DFT results

formula & symmetry & case & functional & ω at 50% κ$_{ph}$ accumulation [cm-1] & ω at 90% κ$_{ph}$ accumulation [cm-1] \\
\hline
orthorhombic Al$_2$CuSi$_2$O$_7$F$_2$ & Pnma & 600 K & DFT (r2SCAN) & 76 & 268 \\
tetragonal Co$_5$V$_4$As$_5$ & I$\bar{4}$ & 300 K & DFT (r2SCAN) & 78 & 164 \\